DFT results

* Rb₃PbZn₂F₉ (P3̄m1): r2SCAN shifted to the HSE06 gap n∞ 1.58, electronic dielectric constant 2.50, n at 589 nm 1.60, static electronic birefringence 0.006, refractive-index anisotropy at 589 nm 0.005, constringence 49
* YCo₃H₂ (R3̄m): r²SCAN ρλ along the worst axis 131 ×10⁻¹⁶ Ω m², degree of transport spin polarisation 42 %
* Cs₃Sc₂Cl₉ (R3̄c): r2SCAN+rVV10 E above hull 0.0 meV/atom, atomization energy per atom 4.16 eV atom⁻¹, crystal density 3.28 g/cm³
* LaCdSbO (P4/nmm): r²SCAN minimum lanthanum–oxygen bond distance d_min 2.44 Å, minimum cadmium–antimony bond distance d_min 2.91 Å
* calcia, -1% biaxial strain parallel to (110): PBEsol0 lowest zone-center optical phonon frequency (negative if imaginary) 296.0 1/cm
* magnesia: G₀W₀@r2SCAN, with spin-orbit coupling where it matters, averaged at 300 K, over all directions average hole effective mass (G0W0) 2.26 m0
* Ti₄NbFe₅ (P4/mmm): r²SCAN ρλ along the worst axis 28.2 ×10⁻¹⁶ Ω m²
* Cu₂HgGeTe₂Se₂ (C2): r2SCAN+rVV10 E_form -0.20 eV atom⁻¹
* BaIrNiGa (R3m): r²SCAN lattice parameter along the a axis 4.266 Å, c-axis length 16.94 Å, crystal density 8.543 g/cm³, mean NN distance 2.662 Å
* HgNiO₃ (R3̄c): r²SCAN maximum magnetic moment on an individual atom 0.41 μ_B, saturation magnetization 0.00 T, Fermi-level spin polarization magnitude 99 %, magnetic energy difference ΔE = E_other − EFM (lowest-energy other order) 4 meV per magnetic atom
* K₂ThCl₈ (C2/m): r2SCAN+rVV10 principal EFG component Vzz at the K site 1.41 ×10²¹ V/m², (Vxx − Vyy)/Vzz at the K site 0.19, magnitude of the K quadrupole coupling constant 2.05 MHz, highest NQR transition frequency for K 1.03 MHz, principal EFG component Vzz at the Th site 9.81 ×10²¹ V/m², (Vxx − Vyy)/Vzz at the Th site 0.89
* TiWSi (P4/nmm): DFT-LDA E_form -0.46 eV atom⁻¹